First-principles data

Crystal & Symmetry & System & Method & Remark & Result \\
\hline
KMgCl3 & P4/mbm & - & r²SCAN shifted to the HSE06 gap & - & refractive index n (λ → ∞) 1.67; high-frequency dielectric constant 2.78; index of refraction at 589 nm 1.69; long-wavelength birefringence 0.003; birefringence at 589 nm 0.003; Abbe's number 50 \\
BaCuTiS$_3$ & Cmcm & - & r2SCAN & - & Ba RMS displacement per axis at 298 K 0.097 angstrom; Cu RMS displacement per axis at 298 K 0.101 angstrom; Ti RMS displacement per axis at 298 K 0.090 angstrom; S RMS displacement per axis at 298 K 0.085 angstrom \\
CsKGeSe$_2$S & C2/m & - & r²SCAN+rVV10 & - & electric field gradient (EFG) V$_{zz}$ at sulfur nuclei 16.6 ×10²¹ V/m²; EFG asymmetry parameter η at the S site 0.13; unsigned quadrupole coupling constant (QCC) of S 27.9 MHz; highest ν$_{NQR}$(S) 14.0 MHz \\
TiTa$_2$Fe$_8$Al & P3m1 & - & r2SCAN & - & d(log moment)/d(log volume) 1.44; B 164 GPa \\
U$_3$Ni$_4$Si$_4$ & Immm & - & r2SCAN & - & mean formation energy of a set of vacancies 2.07 eV \\
NiPtCuAl$_3$ & Pmm2 & pressurized to 7.5 GPa & PBEsol & - & density of states within about 0.2 eV of the Fermi energy 0.414 states/eV per atom \\
Ac3Cu2MnO9 & P-3m1 & - & r²SCAN+U & - & hull distance 0.0 meV/atom; ρ 9.21 g/cm³; formation energy with SOC -2.602 eV/atom \\
TiNb$_4$Rh$_5$ & P4/mmm & - & r2SCAN & - & unscreened Drude ħω_p 6.02 eV; minimum Drude plasma frequency over polarization directions 5.40 eV; energy of the lowest-lying plasmon 9.80 eV; negative of the ratio of the real to the imaginary part of the permittivity at 633 nm 0.03; total solar absorptance of an opaque surface 35 %; luminous transmittance of a 10 nm thick film 14 % \\
BeCdGe$_2$As$_4$ & I$\bar{4}$ & - & PBEsol & doubtful & effective mass of electrons 0.20 m0 \\
Nb$_6$VAu & Cmmm & - & r2SCAN & - & real part of the dielectric constant at a wavelength of 633 nm -11; ε″(633 nm) 26 \\
Hf$_2$Pt$_2$InSb & I$\bar{4}$2d & hole carriers & HSE06 + SOC & - & maximum power factor per unit relaxation time (PF/τ) at room temperature 7.9 ×10¹⁰ W/(m K² s); maximum power factor per unit relaxation time (PF/τ) at 600 K 21 ×10¹⁰ W/(m K² s); maximum power factor per unit relaxation time (PF/τ) at 900 K 33 ×10¹⁰ W/(m K² s) \\
MnCrTi(PO$_4$)$_3$ & R3c & - & r²SCAN+U & - & P 3p electron count per atom (filled states) 1.0; centre of gravity of the occupied P 3p states with respect to the top of the valence band -6.02 eV; O 2p electron count per atom (filled states) 5.0; centre of gravity of the occupied O 2p states with respect to the top of the valence band -3.80 eV \\
Fe5Co6Ge & Immm & - & HSE06 & - & calculated bandgap energy 0.00 eV \\
Mg$_5$OSe$_4$ & I$\bar{4}$m2 & - & PBEsol & - & cell volume per atom 21.9 Å^3/atom \\
ordered PtGeTe$_{0.5}$S$_{0.5}$ & P2$_1$ & pressurized to 5 GPa & vdW-DF3-opt2 & - & cell volume per atom 18.4 Å^3/atom \\
ordered Mg$_{0.25}$Zn$_{0.75}$S & I$\bar{4}$2m & antisite sulfur on the zinc sublattice, 4d site at (0, 0.5, 0.25) & r²SCAN with HSE06 band edges & further charges may be stable & ZPL position for hole capture by a center of charge -1 1.95 eV; E$_{rel}$ (h⁺ capture at q = -1) 0.86 eV; mean phonon energy E$_{ph}$ for capture of a hole by the -1 charge state 19 meV; lower limit of the Huang-Rhys parameter for hole capture at q = -1 45.1; crossing-point barrier for nonradiative multiphonon hole capture by the center in charge state -1 0.35 eV; peak photon energy emitted if hole capture by the -1 charge state is radiative 1.09 eV \\
ordered Cd$_{0.5}$Zn$_{0.5}$O & P3m1 & - & r2SCAN & - & Fröhlich α (electrons) 0.394; electron-polaron binding energy E$_b$ 23 meV; conduction-band polaron mass 0.12 m0; dimensionless Fröhlich hole–phonon coupling constant 1.40; hole polaron binding energy 84 meV; effective LO phonon energy ħω_LO 59 meV \\
Pd$_8$SnGe$_2$ & C2/m & - & r2SCAN & - & Ge 4s electron count per atom (filled states) 1.4; E$_F$-referenced center of mass of the occupied Ge 4s partial DOS -9.44 eV; Ge 4p electron count per atom (filled states) 2.6; E$_F$-referenced center of mass of the occupied Ge 4p partial DOS -4.38 eV \\
C$_{10}$H$_5$BrCl$_2$N$_2$ & P2$_1$ & - & r²SCAN+rVV10 & - & elastic tensor component C$_{46}$ 0.8 GPa \\
Ag(O$_2$)F & Cmcm & - & r²SCAN+rVV10 & - & elastic tensor component C$_{11}$ 86.6 GPa; elastic tensor component C$_{12}$ -4.2 GPa; elastic tensor component C$_{13}$ 1.4 GPa; elastic tensor component C$_{22}$ 20.8 GPa; elastic tensor component C$_{23}$ 16.8 GPa; elastic tensor component C$_{33}$ 30.2 GPa \\
La$_2$PdPt$_3$Sn$_4$ & P$\bar{4}$m2 & - & r2SCAN & - & closest Pt–Sn contact distance 2.62 angstrom; closest Pd–Sn contact distance 2.67 angstrom; closest La–Pd contact distance 3.48 angstrom \\
Ti2Ru3Sb2 & R3m & at 600 K & r2SCAN & - & 50% quantile of the κ$_L$-weighted phonon frequency distribution for a 100 nm grain size 91 1/cm; 90% quantile of the κ$_L$-weighted phonon frequency distribution for a 100 nm grain size 190 1/cm \\
Ti$_4$OS$_8$Cl$_6$ & C2/c & - & r²SCAN + SOC & - & SOC-induced valence-band spin splitting 0.00 meV; valence-band linear Rashba/Dresselhaus spin-splitting coefficient 0.00 eV Å; spin-orbit-induced spin splitting in the conduction band 0.00 meV; spin-splitting strength α in the conduction band 0.00 eV Å \\
Bi3BO6 & Pnma & - & HSE06 & - & calculated lowest direct bandgap 3.47 eV; calculated E$_g$ (with SOC) 2.79 eV; calculated direct band gap with SOC 2.96 eV \\